compound & space group & case & theory & remark & directional harmonic mean hole mass ⟨1/m$_h$*⟩⁻¹ [m₀] & observed \\
\hline
Mg2SiO4 & Fd-3m & - & mBJ & doubtful & 3.528 & - \\
α-B & R-3m & -2.4% biaxial strain in the (10-10) plane, other dimensions held & LDA & - & 0.277 & unstrained B (β-rhombohedral, R-3m): hole mass 1.8 m_e \\